crystal; space group; case; theory; remark; result
Sc8As3SeS4; R-3m; -; r2SCAN meta-GGA; -; "unscreened Drude ħω_p 4.22 eV; lowest volume plasmon energy Ep 18.57 eV; solar absorptance at zero transmittance 52 %; visible light transmittance of a 10 nm film 60 %; bandwidth of hyperbolic dispersion 0.00 eV; average interband contribution to Im(ε) in the 800–2500 nm range 7.5"
GaInAg2Se4; I-4, No. 82; Sn at the In position, growth conditions most conducive to defect formation; r²SCAN+rVV10 with HSE06 band edges; -; "formation energy (charge +1, Fermi level at VBM) -0.30 eV; formation energy (charge 0, Fermi level at VBM) 0.86 eV; formation energy (charge -1, Fermi level at VBM) 2.13 eV"
AlInO2; R-3m, No. 166; -; r²SCAN+SOC; The undoped crystal's own electrons and holes change the coefficient by 10 μV/K or more up to 10¹⁸ per cm³ at 300 K, up to 10¹⁹ at 600 K and up to 10¹⁹ at 900 K, and the second set's often at heavier doping and lower temperature too. Those values hang on the gap, and on giving electrons and holes the same relaxation time. r2SCAN usually makes a gap too narrow. HSE06 gives these bands a gap of 0.38 eV; "intrinsic conductivity normalised by the relaxation time τ at 300 K 0.12 ×10¹⁸ per Ω m s; intrinsic conductivity normalised by the relaxation time τ at 600 K 2.6 ×10¹⁸ per Ω m s; intrinsic conductivity normalised by the relaxation time τ at 900 K 8.4 ×10¹⁸ per Ω m s"
SnCo4Sc5; P4/mmm, No. 123; -; r2SCAN meta-GGA; -; μ_Sn 0.05 μ_B
CuNa2H3; Cmce, No. 64; Sm at the Na position, site (0, 0.05, 0.15), multiplicity 8, Wyckoff letter f; r²SCAN with HSE06 band edges; -; "number of unpaired spins in the +2 charge state (4f electrons not counted) 0.00; number of unpaired spins in the +1 charge state (4f electrons not counted) 1; number of unpaired spins in the -1 charge state (4f electrons not counted) 1; number of unpaired spins in the -2 charge state (4f electrons not counted) 0.00"
Pd3Ag; I4/mmm; -; r2SCAN meta-GGA; -; "volume-normalized absorption cross section of a small nanosphere in water (400–700 nm) 18 μm²/μm³; volume-normalized absorption cross section of a small nanosphere in water (700–1350 nm) 3.8 μm²/μm³"
PtCu2Ni3; C2/m, No. 12; -; SevenNet-0 (machine-learned potential); -; V/N 12.0 Å3/atom
Rh4Ni5Mn; C2/m, No. 12; -; r2SCAN meta-GGA; -; "average QTAIM atomic volume of Mn 10.0 Å³; average QTAIM atomic volume of Ni 10.8 Å³; average QTAIM atomic volume of Rh 14.8 Å³"
Co13Nd3B2; P6/mmm, No. 191; -; r2SCAN meta-GGA; 4f moments left out; "log-log slope of magnetic moment versus volume 1.21; bulk modulus 148 GPa"
ErVO4; I41/amd; -; r2SCAN meta-GGA; 4f levels left out; "energy above hull (E_hull) 0.0 meV atom⁻¹; theoretical density 6.03 g/cm³"
Nb2Ti2LaNa3O12; C2, No. 5; -; r2SCAN meta-GGA; -; "dNN(Ti–O) 1.81 angstrom; dNN(Nb–O) 1.86 angstrom; dNN(Na–O) 2.39 angstrom; dNN(La–O) 2.44 angstrom"
interface of Al0.4375Ga0.5625As0.375P0.625 with Zn0.9375Mg0.0625S0.125Se0.875, coherently strained to (110)-oriented Al0.75Ga0.25As; -; -; HSE06+SOC; this method failed a lab check: barrier for electrons; ΔEc (second layer relative to the first layer) -0.229 eV
layered CoLiO2; R-3m, No. 166; -; HSE06 hybrid DFT; -; "calculated smallest direct gap 4.31 eV; calculated band-gap energy (incl. SOC) 4.23 eV"
Ga3Cu2NiZr2Sc; Amm2, No. 38; -; r2SCAN meta-GGA; -; "main component Vzz of the EFG tensor at Cu 1.16 ×10²¹ V/m²; Cu quadrupolar asymmetry parameter ηQ 0.56; size of the Cu NMR quadrupolar coupling CQ 6.15 MHz; highest pure quadrupole resonance frequency of copper 3.23 MHz"
ScPSe2S2; P-1; at 300 K; r²SCAN+rVV10; -; "lattice contribution to the thermal conductivity along a within one grain of size 100 nm 2.5 W m⁻¹ K⁻¹; κL along b in a single 100 nm grain 1.8 W m⁻¹ K⁻¹; intragrain lattice thermal conductivity along c for a grain size of 100 nm 0.57 W m⁻¹ K⁻¹"
K3TlNp2Te6; C2/m; -; r²SCAN+rVV10; -; "average Bader charge of K 0.79 e; average Bader charge of Tl 0.44 e; average Bader charge of Np 1.68 e; average Bader charge of Te -1.03 e"
BaSrFeWO6; C2; -; r²SCAN+U; -; V/N 13.2 Å3/atom
LiSbO2; P2_1/c, No. 14; -; r²SCAN+rVV10; -; V/N 14.9 Å3/atom
SrGa2S4; Fddd; -; revPBE; -; ε∞ 5.01
OsSrO3; Pnma, No. 62; 189Os Mössbauer parameters; r2SCAN meta-GGA; -; Os Mössbauer isomer shift with respect to the ¹⁸⁹Ir source 1.27 mm/s
GeSb4S7; P2_1/m, No. 11; Ho at the Sb position, crystallographic site 2e at (0.85, 0.25, 0.45), synthesis conditions most favoring the defect; r²SCAN+rVV10 with HSE06 band edges; further charges may be stable; formation energy with the Fermi level at midgap 0.40 eV
monoclinic ZrO2; P2_1/c, No. 14; Nb–vacancy complex (Nb_Zr–V_Zr); r2SCAN meta-GGA; -; "metastable (1-/2-) double acceptor level above the valence band 0.98 eV; metastable (2-/3-) triple acceptor level above the valence band 0.78 eV"
Nb3Se4; P6_3/m, No. 176; -; r2SCAN meta-GGA; -; "superconducting transition temperature for μ* = 0.10 6.3 K; superconducting transition temperature for μ* = 0.16 3.3 K"
Sc2Se3; C2/c, No. 15; T/K = 600; r2SCAN meta-GGA; -; "third-order force as a percentage of the second-order force for classical thermal displacements 26; percent 4-phonon contribution to τ⁻¹ of heat-carrying phonons 13; tunnelling contribution as a percentage of thermal conductivity 14"